Simulation summary

trigonal Al2ScB5N8 (space group P3m1) | vdW-DF2 | volume of the conventional unit cell (16 atoms): 193.9 Å³
orthorhombic Pt3Rb2Te4 (space group Fmmm) | DFT-r2SCAN | conventional cell volume (Z = 4): 1173 Å³
monoclinic Sn3Ir2 (space group C2/c) | PET-OMAD-S (machine-learned potential) | volume of the unit cell: 425.8 Å³ | number of atoms in the cell: 20
orthorhombic MnBa2K4Si2 (space group Amm2) | DFT-r2SCAN | unit cell volume (36 atoms): 1772 Å³ | volume per atom: 49.22 Å³
rhombohedral chromic chloride (CrCl3) (space group R-3c) | r²SCANh | volume of the unit cell (hexagonal axes, 24 atoms): 493.4 Å³
tetragonal In4Ag (space group I4/mmm) | DFT-r2SCAN | unit cell volume (10 atoms): 239.5 Å³ | volume per atom: 23.95 Å³
LiCl (space group P63mc) | PET-MAD-S 1.6 (machine-learned potential) | unit cell volume: 82.00 Å³ | number of atoms in the cell: 4
NaCuCd2F8 (space group Cmmm) | DFT-r2SCAN | volume of the conventional unit cell (24 atoms): 328.3 Å³